DFT results

| formula | space group | method | formation energy [eV per atom] |
|---|---|---|---|
| Sr6Ni2RuO12 | C2/m | r2SCAN+U | -2.33 |